Simulation summary

NpCo2 [Fd-3m] by DFT-r2SCAN => cell volume V 310.9 Å³, number of atoms in the cell 24
InSbNAs [R3m] by DFT-PBEsol => unit cell volume (hexagonal axes, 12 atoms) 293.4 Å³
TaSiAs [P4/nmm] by PET-OMAD-S (machine-learned potential) => unit cell volume (6 atoms) 95.05 Å³
NaBe4As3 [P4/mmm] by DFT-PBEsol => cell volume V (Z = 1) 128.7 Å³, volume per atom 16.08 Å³
NbCrP3 [C2/m] by r2SCAN+rVV10 => unit cell volume (Z = 4) 306.6 Å³
antimony [C2/m] by r2SCAN+D4 => unit cell volume 123.4 Å³, number of atoms in the cell 4
Na2MgTl [F-43m] by DFT-r2SCAN => conventional cell volume (Z = 4) 407.4 Å³
Ag4SrPbO4 [C2] by OFR2 => conventional cell volume 350.1 Å³, number of formula units Z 2, volume per atom 17.51 Å³